r²SCAN run on TiNiSi4 (R-3m) finished: entropy at 298.15 K = 126.78 J/(mol K)
PBEsol run on AgCu2Al (P-6m2) finished: entropy at 298.15 K = 136.40 J/(mol K)
PET-OMAD-S (machine-learned potential) run on PdAg (P-6m2) finished: entropy at 298.15 K = 75.44 J/(mol K)
PBEsol run on NaSrP (P-62m) finished: entropy at 298.15 K = 102.69 J/(mol K)
r²SCAN run on Ca2SbI (R-3m) finished: entropy at 298.15 K = 174.76 J/(mol K)
r²SCAN run on NbVMo2 (P4/mmm) finished: entropy at 298.15 K = 113.24 J/(mol K)
PET-OMAD-S (machine-learned potential) run on Na3As (P63/mmc) finished: entropy at 298.15 K = 160.04 J/(mol K) [measured: standard entropy 130 J/(mol K) (single crystal, 298.15 K)]
r²SCAN run on MgCd2O3 (P-3m1) finished: entropy at 298.15 K = 139.50 J/(mol K)
PBEsol run on Al2CS (P-4m2) finished: entropy at 298.15 K = 65.76 J/(mol K)
PBEsol run on WMoPt2 (P4/mmm) finished: entropy at 298.15 K = 149.60 J/(mol K)
r²SCAN run on Cu2Al3 (P-3m1) finished: entropy at 298.15 K = 137.10 J/(mol K)
PBEsol run on HfGeSe (P4/nmm) finished: entropy at 298.15 K = 98.79 J/(mol K)
r²SCAN run on SrO (P6_3/mmc), started as P63/mmc finished: entropy at 298.15 K = 53.38 J/(mol K) [measured: SrO (Fm-3m): standard entropy 55.52 J/(mol K) (298 K)]
PET-OMAD-S (machine-learned potential) run on AuPt2 (P-3m1) finished: entropy at 298.15 K = 127.14 J/(mol K)
PET-OMAD-S (machine-learned potential) run on Ba2CaSe3 (P-3m1) finished: entropy at 298.15 K = 256.68 J/(mol K)
PBEsol run on CaMg2Sb2 (P-3m1), at 2 GPa finished: entropy at 298.15 K = 173.05 J/(mol K)
r²SCAN run on Hf2MoRu (P4/mmm) finished: entropy at 298.15 K = 146.92 J/(mol K)
PBEsol run on 4H-SiC, started as P63mc finished: entropy at 298.15 K = 17.250 J/(mol K) [measured: SiC (hexagonal, P63mc): standard entropy 16.5 J/(mol K) (298 K)]
PBEsol run on La2AsS (P4/mmm) finished: entropy at 298.15 K = 144.28 J/(mol K)
r²SCAN run on MgSiN2 (P3m1) finished: entropy at 298.15 K = 45.24 J/(mol K)
r²SCAN run on PtSi (P4/nmm) finished: entropy at 298.15 K = 61.66 J/(mol K)
r²SCAN run on Mg2SrS3 (P-3m1) finished: entropy at 298.15 K = 171.42 J/(mol K)
PBEsol run on Ca4SSe3 (P4/mmm) finished: entropy at 298.15 K = 266.16 J/(mol K)
PBEsol run on YN (P6_3/mmc) finished: entropy at 298.15 K = 41.42 J/(mol K) [measured: YN (Fm-3m): standard entropy 37.67 J/(mol K) (298 K)]